First-principles data

| compound | space group | method | remark | enthalpy of mixing ΔH_mix from the Fm-3m end members Li2O and Na2O [meV per atom] |
|---|---|---|---|---|
| Na5Li3O4 | P-43m, no. 215 | PBEsol+D3(BJ) | doubtful: the cell and its end members may not have kept one structure | 109.0 |